With HSE06, we obtain for a (110)-oriented surface of Sr2SnS4 (Ama2) (S-terminated, with 3 S beneath, from the bulk band edges) a surface IP of 7.1 eV.
Calculations on a (110)-oriented surface of nickel(II) selenate (Cmcm) (O-terminated, with Se and 2 O beneath, from the bulk band edges) with HSE06 yield a surface IP of 11.0 eV.
With MS-B86bl, we obtain for a (100)-oriented surface of Sc2InN3 (P4/nmm) (slab thickness = 9.6 Å) a surface IP of 3.3 eV.
Calculations on a (010)-oriented surface of BiScO4 (Cmmm) (O-terminated, with BiScO2 beneath, from the bulk band edges) with HSE06 yield a surface IP of 8.6 eV.
With HSE06, we obtain for a (010)-oriented surface of SnSi8C (Cm) (slab thickness = 3.7 Å) a surface IP of 5.5 eV.
Calculations on the (110) surface of MgLa2O4 (Cmce) (7.5 Å film) with LAK yield a surface IP of 4.8 eV.
Calculations on a (01-12)-oriented surface of dolomite-type CaSn(BO3)2 with r²SCAN yield a surface IP of 7.7 eV.
Calculations on a (010)-oriented surface of ordered PbS0.25Se0.75 (C2/m) (slab thickness = 8.6 Å) with PBEsol yield a surface IP of 4.7 eV.
With PBEsol, we obtain for the (10-11) surface of Cs6HgTl6Ge6 (R-3) a surface IP of 2.6 eV.
With HSE06, we obtain for the (100) surface of CsLi2Sb (Pmmn) (19.1 Å film) a surface IP of 3.7 eV.
With r2SCAN+rVV10, we obtain for a (011)-oriented surface of CsLuCdTe3 (Cmcm) (Cd-terminated, with Te beneath, from the bulk band edges) a surface IP of 4.8 eV.
With r²SCAN, we obtain for a (100)-oriented surface of ordered Cs0.25K0.5Li0.25Ge0.5Si0.5 (Cmcm) a surface IP of 2.5 eV.
Calculations on a (100)-oriented surface of Mg3PtO2(BO3)2 (C2/m) (O-terminated, with Mg, O and B beneath, from the bulk band edges) with r²SCAN yield a surface IP of 6.7 eV.
Calculations on a (100)-oriented surface of Sr2Ir(OH)8 (P21/c) (terminated by H (out of OH), with O, H, O (out of OH) and Sr beneath, from the bulk band edges) with r²SCAN yield a surface IP of 4.5 eV.